Calculated properties

crystal, space group, case, functional, result
BaSi4O9, "P-6c2, hexagonal", "gap: G0W0, wavelength: 193, thickness: 500", r²SCAN, computed Kane energy at the minimum direct band gap 0.08 eV
corundum-type In2S3, -, -, r2SCAN+rVV10, computed Kane energy at the minimum direct band gap 2.77 eV
Mg2Si2As3P, "C2, monoclinic", "gap: HSE06, wavelength: 589, thickness: 500", r²SCAN, computed Kane energy at the minimum direct band gap 0.01 eV
o-MnLuO3, -, -, r2SCAN+U, computed Kane energy at the minimum direct band gap 0.00 eV; computed energy of the absorption threshold above the fundamental gap 0.79 eV; refractive-index anisotropy at 589 nm 0.055; refractive index at a wavelength of 589 nm 2.58